| crystal | space group | theory | E (HSE06) [GPa] | HSE06 shear modulus G [GPa] | modulus of volume elasticity [GPa] |
|---|---|---|---|---|---|
| Ta2ZrO6 | P42/mnm | HSE06 | 267 | 101 | 251 |